Computed values

[r2SCAN+U] CrTa2O5N [P1]: electron effective mass at 9° from [1−10] = 0.89 m₀, conduction-band effective mass at 10° from the normal to the (001) plane = 1.2 m₀, electron effective mass at 4° from [110] = 2.9 m₀
[r2SCAN+rVV10] hexagonal LiClO4·3H2O [P63mc]: me* in the ab plane = 0.57 m₀, electron effective mass along c = 0.63 m₀
[r2SCAN] monoclinic BeLaN3Ti [P21/m]: electron effective mass along the b axis = 0.66 m₀, conduction-band effective mass at 8° from the a axis = 1.1 m₀, conduction-band effective mass at 8° from the normal to the (001) plane = 3.6 m₀
[r2SCAN+U] rhombohedral CoNiO6Y2 [R-3]: me* in the ab plane = 1.8 m₀, electron effective mass along c = 0.91 m₀
[r2SCAN+U] orthorhombic CsLuNiO3 [Cmcm]: electron effective mass along the a axis = 3.0 m₀, electron effective mass along the b axis = 9.0 m₀, electron effective mass along c = 20 m₀
[r2SCAN+U] monoclinic AlB2MnO8Pb2 [P21/c]: electron effective mass in a direction tilted 5 degrees from the c axis = 0.98 m₀, electron effective mass along the b axis = 1.7 m₀, effective mass of electrons at an angle of 5° to the normal of the (100) plane = 4.2 m₀
[r2SCAN] Ac2PH2I [P-3m1]: me* in the ab plane = 0.63 m₀, electron effective mass along c = 0.31 m₀
[r2SCAN] trigonal AlCsFeH6 [P312]: me* in the ab plane = 1.1 m₀, electron effective mass along c = 1.3 m₀
[r2SCAN+U+rVV10] tetragonal Br5Cl2K3Mn2 [I4/mmm]: me* in the ab plane = 0.35 m₀, electron effective mass along c = 1.8 m₀
[r2SCAN+rVV10] monoclinic HoRb2TbTe4 [P2/m]: electron effective mass along the b axis = 0.42 m₀, conduction-band effective mass at 2° from the a axis = 0.43 m₀, conduction-band effective mass at 2° from the normal to the (001) plane = 0.72 m₀
[r2SCAN+U+rVV10] monoclinic CsI3Ti [C2/c]: electron effective mass along the b axis = 3.6 m₀, conduction-band effective mass at 11° from the a axis = 5.1 m₀, conduction-band effective mass at 11° from the normal to the (001) plane = 19 m₀
[r2SCAN+rVV10] monoclinic SnBr4·5H2O [C2/c]: electron effective mass at 7° from [10−1] = 0.40 m₀, electron effective mass along the b axis = 1.0 m₀, conduction-band effective mass at 22° from the normal to the (001) plane = 1.3 m₀